Simulation summary

r²SCAN gives Sr2LaAgF8 (space group I4/mmm) a conventional cell volume of 386.3 Å³, a number of atoms in the cell of 24 and a volume per atom of 16.09 Å³.
PET-OMat-S (machine-learned potential) predicts that EuNiGe₃ (space group I4mm) has a conventional cell volume of 188.1 Å³ and a number of atoms in the cell of 10.
GFN1-xTB (tight binding) predicts that B5AlN4P2 (space group R3) has a unit cell volume (hexagonal axes, Z = 3) of 330.8 Å³ and a volume per atom of 9.190 Å³.
r²SCAN predicts that double perovskite Ba2ScTaO6 (space group Fm-3m) has a unit cell volume of 561.1 Å³ and a number of formula units Z of 4.
r²SCAN gives MgZn7O8 (space group P3m1) a unit cell volume (16 atoms) of 189.0 Å³.
rSCAN gives half-Heusler ScNiSb a cell volume V (12 atoms) of 223.8 Å³.
r²SCAN gives alpha-La₃Al₁₁ a unit cell volume (28 atoms) of 587.7 Å³ and a volume per atom of 20.99 Å³.
r²SCAN+U gives VTcF₆ (space group P312) a cell volume V of 117.6 Å³, a number of atoms in the cell of 8 and a volume per atom of 14.70 Å³.
r²SCAN+rVV10 predicts that Cd2MnTe3 (space group I-4m2) has a unit-cell volume (Z = 2) of 399.6 Å³.
rigid-ion Morse (force field) predicts that SiO2 (space group C2/c) has a volume of the conventional unit cell (Z = 8) of 318.5 Å³.
r²SCAN gives Tm2Mn2Co15 (space group R-3m) a unit cell volume (hexagonal axes, 57 atoms) of 722.2 Å³.
r²SCAN predicts that CaInSn₄ (space group Cmmm) has a volume of the conventional unit cell of 328.1 Å³ and a number of formula units Z of 2.
AM05 predicts that CsZnAlF6 (space group P312) has a cell volume of 154.7 Å³, a number of atoms in the cell of 9 and a volume per atom of 17.19 Å³.
PET-OMat-S (machine-learned potential) predicts that HfZrTi₄N₆ (space group P3m1) has a cell volume V of 124.9 Å³ and a number of formula units Z of 1.
r²SCAN predicts that MgReN₃ (space group Cc) has a unit-cell volume of 386.4 Å³ and a number of atoms in the cell of 20.
GGA-PBEsol gives LaYBC2 (space group I4mm) a unit cell volume of 154.0 Å³ and a number of atoms in the cell of 10.
r²SCAN predicts that Ba₄Ag₃Si₂₀ (space group R3c) has a cell volume V (hexagonal axes, 162 atoms) of 3462 Å³.
PBE+D3 predicts that SnCdO2 (space group P4mm) has a unit cell volume (Z = 1) of 73.34 Å³.
LDA predicts that ordered Hg₀.₇₅Zn₀.₂₅Te (space group Amm2) has a conventional cell volume (16 atoms) of 515.3 Å³.
r²SCAN gives PrPdAl (space group P6̄2m) a volume of the unit cell of 193.5 Å³ and a number of formula units Z of 3.
GGA-PBEsol gives CsTmS2 (space group R-3m) a volume of the unit cell (hexagonal axes, 12 atoms) of 330.9 Å³ and a volume per atom of 27.58 Å³.
GGA-PBE gives La₂ScTiO₆ (space group P4/mmm) a volume of the unit cell of 129.6 Å³ and a number of atoms in the cell of 10.
r²SCAN predicts that YNi₂Sn₂ (space group P4/nmm) has a cell volume V (Z = 2) of 190.8 Å³.
PET-OMAD-S (machine-learned potential) predicts that Ag8In3 (space group C2/m) has a cell volume V of 394.2 Å³ and a number of atoms in the cell of 22.